First-principles data

formula	space group	method	RPA-corrected mean E$_{vac}$ for a set of vacancies [eV]
YPt5Si	P4/mmm	r2SCAN with the RPA's correction	1.73